DFT results

At the AFQMC on cohesion (against r2SCAN) level, Li2GeN2 (P2_1/c, monoclinic) shows an AFQMC correction to the cohesive energy of 0.09 eV atom⁻¹. According to HSE06, Ba3Np2N6 (I4/mmm) has a theoretical smallest valence-to-conduction band separation at the same k-point of 1.11 eV. At the r²SCAN level, MgHf2Pt9 (P4/mmm, tetragonal) shows an EFG Vzz (Mg) of 0.15 ×10²¹ V/m², a magnesium electric field gradient (EFG) asymmetry parameter of 0.00, an unsigned quadrupole coupling constant (QCC) of Mg of 0.730 MHz, a Mg NQR frequency ν_NQR (highest line) of 0.219 MHz and a hafnium electric field gradient (EFG) asymmetry parameter of 0.00. At the r2SCAN+D3(BJ) level, ordered LiAgSe0.5Te0.5 (P-6m2, hexagonal) (remark: doubtful: it includes the strain energy of another functional's geometry) shows a formation enthalpy of -0.56 eV atom⁻¹. At the r²SCAN level, Sr3LaCd4 (P4/mmm, tetragonal) shows an average Sr Bader charge of 1.26 e, an average La Bader charge of 1.18 e and an average Cd Bader charge of -1.24 e. According to r2SCAN+rVV10, GeTe (Pmmn, orthorhombic) has an average Ge Bader charge of 0.42 e and an average Te Bader charge of -0.42 e. According to PBEsol+U, double perovskite Ca2FeReO6 has an electronic contribution to the dielectric constant of 10.7, a phonon contribution to the static permittivity of 15.7, a refractive index n of 3.26, an optical birefringence of 0.275, a normal-incidence reflectance below the band gap of 0.282 and an electronic contribution to the polarizability of 21.0 Å³ per formula unit. According to r2SCAN with spin–orbit coupling, electrons in ZnGaAsS (R3m) has a S at carrier concentration 1e+18 cm⁻³ and T = 900 K of -404 uV/K, a S at carrier concentration 1e+19 cm⁻³ and T = 900 K of -222 uV/K and a S at carrier concentration 1e+20 cm⁻³ and T = 900 K of -131 uV/K. At the r²SCAN level, LaPtAlSi2 (I4mm, tetragonal) shows a DOS at EF of 0.34 per eV per atom. According to r2SCAN shifted to the HSE06 gap, cubic Lu2O3 has a threshold energy for direct absorption of 10 per micrometer of 6.58 eV, an absorption coefficient at 589 nm from direct transitions of 0.00 per μm and a maximum theoretical PV efficiency for a 0.5-micrometer-thick absorber (direct absorption only) of 0.0 %. At the r2SCAN+rVV10 level, P63/mmc NiAs(10-10) on I-43m Pd16S7(110) shows a work of separation of 2.24 J m⁻² and a shortest nearest-neighbour distance across the interface of 2.39 angstrom. At the r²SCAN level, the point defect v_Sc[0] in Sc3ZnN (Pm-3m, cubic) (Sc-rich conditions) shows an unrelaxed defect formation energy of 3.70 eV and a change in total magnetic moment of 0.0 μ_B. At the r²SCAN level, Ba4Al6O13 (I-43m) shows a theoretical energy band gap of 3.60 eV. At the r²SCAN level, a self-trapped hole in α-FeP4 (P21/c) (remark: no self-trapped carrier was found) shows a polaron stabilization energy of 0.00 eV. At the r²SCAN level, Ca4RuO6 (R-3c, rhombohedral) shows an antiferromagnetic-to-paramagnetic transition temperature of 33 K, a MFA critical temperature Tc of 46 K, a Curie-Weiss temperature θCW of -56 K, a bandwidth of spin-wave excitations of 12 meV, a highest magnon speed of 7.0 km/s and a lowest magnon velocity of 3.5 km/s. At the r2SCAN shifted to the HSE06 gap level, Cu2ZnSnSeS3 (P1, triclinic) shows a refractive index in the long-wavelength limit of 2.88, an electronic contribution to the dielectric constant of 8.32, a refractive index at a wavelength of 589 nm of 3.32, a Δn(λ → ∞) of 0.044, a birefringence at 589 nm of 0.130 and a threshold energy for direct absorption of 1 per micrometer of 1.21 eV. At the vdW-DF-C09 level, the (10-10) LaAg3Zn2 surface (P6_3/mmc, hexagonal) (thickness t = 3.9 Å) shows an electron work function of 3.39 eV. According to r²SCAN, PtGaSb (F-43m, cubic) has a Pt 5d projected DOS at the Fermi level (states/eV per Pt atom) of 0.23, a Ga 4s projected DOS at the Fermi level (states/eV per Ga atom) of 0.16, a Ga 4p projected DOS at the Fermi level (states/eV per Ga atom) of 0.16, a Sb 5s projected DOS at the Fermi level (states/eV per Sb atom) of 0.079 and a Sb 5p projected DOS at the Fermi level (states/eV per Sb atom) of 0.26. According to r²SCAN, Ca2Au3Al4Si (P-4m2) has a DOS at EF of 0.40 per eV per atom. According to r²SCAN, Fe2IrPd (P4/mmm, tetragonal) has a magnitude of the Fe spin magnetic moment with spin-orbit coupling of 3.28 μ_B. At the r²SCAN level, Y8Zn2S (C2/m, monoclinic) shows a number of interstitial electrons per formula unit of 0.07. At the r2SCAN+rVV10 level, the (116) surface of PrCu2Sn2 (I4/mmm) shows a surface energy σ of 1.08 J m⁻². According to r²SCAN, Ni–Au–P metallic glass (61 at.% Ni, 22 at.% Au and 17 at.% P) (remark: a learned potential made the glass; the alloy has partly unmixed; this method failed its lab check) has a total thermal conductivity λ at T = 600 K of 13.2 W m-1 K-1. At the r²SCAN level, ordered Cd0.25Zn0.75S0.75Se0.25 (R3m, rhombohedral) (+4.5% shear, axes [0001] and [11-20]) shows an E_strained − E_unstrained of 3.104 meV atom⁻¹ and a shear stress σs of 1.016 GPa.